{"formula": "tetragonal LaOsSi3", "sg": "I4mm", "xc": "DFT-r2SCAN", "unit-cell volume (10 atoms) [Å³]": 183.6}